Calculations on LiMg2Pt2Sb2 [P-4m2] with r2SCAN yield a unit cell volume (Z = 1) of 130.1 Å³.

With r2SCAN, we obtain for Cd2WNbN4 [P-6m2] a unit cell volume of 93.50 Å³, a number of atoms in the cell of 8 and a volume per atom of 11.69 Å³.

With r2SCAN, we obtain for Ir2PdMg3 [Cmmm] a unit cell volume (Z = 2) of 179.7 Å³.

Calculations on CdZnS2 [R3m] with PBEsol yield a unit cell volume (hexagonal axes) of 261.8 Å³ and a number of formula units Z of 3.

With r2SCAN+rVV10, we obtain for Cs2TlBiF6 [Fm-3m] a unit cell volume of 914.8 Å³ and a number of atoms in the cell of 40.

With vdW-DF-cx, we obtain for CrF2 [P21/c] a unit cell volume of 79.20 Å³ and a number of atoms in the cell of 6.

With PET-OMat-S+D3(BJ) (machine-learned potential), we obtain for KTlCdSnS4 [I222] a unit cell volume of 401.4 Å³ and a number of atoms in the cell of 16.

Calculations on RaCd2As2 [I4/mmm] with HSEsol yield a unit cell volume (Z = 2) of 264.2 Å³.

Calculations on Ga3InAlN5 [Cm] with PET-OMat-S (machine-learned potential) yield a unit cell volume of 204.6 Å³ and a number of formula units Z of 2.

With rev-vdW-DF2, we obtain for ZrTiSe2Te2 [P-3m1] a unit cell volume of 151.3 Å³ and a number of atoms in the cell of 6.

With r2SCAN, we obtain for TaNb2Os4Ir [Cmmm] a unit cell volume (Z = 2) of 248.6 Å³.

With r2SCAN, we obtain for Y3BCF [P-3m1] a unit cell volume of 214.3 Å³ and a number of atoms in the cell of 12.

Calculations on Rh2HfSn [Fm-3m] with r2SCAN yield a unit cell volume (Z = 4) of 268.8 Å³ and a volume per atom of 16.80 Å³.

With PBEsol, we obtain for NaMg4Ta4WRu2 [P4/mmm] a unit cell volume of 226.9 Å³ and a number of formula units Z of 1.

Calculations on ordered Hg0.5Zn0.5Te [Pmn21] with r2SCAN+rVV10 yield a unit cell volume of 249.5 Å³, a number of atoms in the cell of 8 and a volume per atom of 31.19 Å³.

Calculations on Sc2Ni6P5 [I4/mmm] with r2SCAN yield a unit cell volume (Z = 2) of 328.6 Å³.

With r2SCAN, we obtain for MgHfP2 [R-3m] a unit cell volume (hexagonal axes, 12 atoms) of 224.9 Å³.

With r2SCAN, we obtain for HfTiNbPd [P4mm] a unit cell volume (4 atoms) of 70.56 Å³.

With r2SCAN, we obtain for Ti2Pd2AlP [R3m] a unit cell volume (hexagonal axes, 18 atoms) of 305.1 Å³.

With PBE, we obtain for Pt3Se4Te2 [C2/m] a unit cell volume of 422.0 Å³ and a number of atoms in the cell of 18.

Calculations on rock-salt MnO [Fm-3m] with r2SCAN+U yield a unit cell volume (8 atoms) of 87.60 Å³.

Calculations on Ba2CuPdO4 [C2/m] with r2SCAN yield a unit cell volume of 268.2 Å³, a number of formula units Z of 2 and a volume per atom of 16.76 Å³.

With r2SCAN, we obtain for Y4NiAg3 [P4/mmm] a unit cell volume (Z = 1) of 180.8 Å³.

With HSE06, we obtain for Cs2CrO4 [Pnma] a unit cell volume (Z = 4) of 614.3 Å³ and a volume per atom of 21.94 Å³.